First-principles data

Compound & Symmetry & Theory & Result \\
\hline
CoAuAgIn & I-4m2 & r²SCAN+rVV10 & unit cell volume (8 atoms) 134.2 Å³; volume per atom 16.77 Å³ \\
orthorhombic S2 Se2 Tl3 V1 & Fmm2 & SCAN0 & unit cell volume 911.1 Å³; number of formula units Z 4 \\